First-principles data

Compound  Symmetry  System  Functional  Remark  Result  observed
ZrS  P63/mmc  -  MS0  -  density of states within about 0.2 eV of the Fermi level 0.354 states/eV per atom; mean Fermi velocity 4.162 10⁵ m/s; energy relative to the P4/nmm structure -96.13 meV/atom  -
Co₄Ni₃  Immm, No. 71  (001) facet, top layer a half-occupied layer of Ni, then Co, Ni, Co and Co  r2SCAN meta-GGA  -  moment within spheres of topmost atoms (Ni) 0.86 μB; moment within spheres of topmost atoms (Co) 2.05 μB  -
CoSCl  Pmmn, No. 59  -  r²SCAN+rVV10  -  energy above hull 83 meV/atom; cohesive energy 3.83 eV/atom; density 3.97 g/cm³  -
TiCoIrAl  Pmmm, No. 47  -  HSE06 hybrid DFT  -  density of states within about 0.2 eV of the Fermi level 0.207 states/eV per atom; spin polarisation near the Fermi level 85.80 %; largest spin moment on one atom 1.612 μB  -
AlₓGa₁₋ₓN (x = 0.5)/InₓAl₁₋ₓN (x = 0.25) heterostructure on a (0001) GaN substrate  -  -  HSE06 with spin–orbit coupling  -  calculated first layer's gap 4.121 eV; calculated second layer's gap 3.569 eV  -
Sb4Te3Se3  Cm  -  HSE06 hybrid DFT  -  calculated band gap 0.2 eV  Sb2Se1.5Te1.5 (alloy): optical gap 0.09 eV (optical properties)
amorphous Te₆₆As₁₆Ge₁₁Si₇  -  -  HSE06 hybrid DFT  a learned potential made the glass  calculated gap without tail states 1.473 eV  -
Hf₂MnGa  P4/mmm, No. 123  -  r2SCAN meta-GGA  -  field gradient Vzz (Hf) 0.89 ×10²¹ V/m²; field gradient's asymmetry (Hf) 0.00; quadrupole coupling size (Hf) 72.2 MHz; highest NQR line (Hf) 15.5 MHz; field gradient Vzz (Mn) 2.96 ×10²¹ V/m²; field gradient's asymmetry (Mn) 0.00  -
MgGeSb₂  I-42d, No. 122  (110) facet, top layer Sb, then MgGe, from the bulk band edges  HSE06 hybrid DFT  -  surface ionization energy 4.9 eV  -
Dy₂CuB₈O₁₆  P2₁/c, No. 14  -  r2SCAN meta-GGA  -  density 4.59 g/cm³  -
CsNaS  P-6m2, No. 187  -  HSE06 hybrid DFT  -  calculated band gap 2.9 eV  -
orthorhombic TlI (010) on top of hexagonal BaAgP (0001)  -  -  r²SCAN+rVV10  -  work of separation 0.67 J/m²; shortest distance across 3.13 Å; interface dipole 1.53 eV  -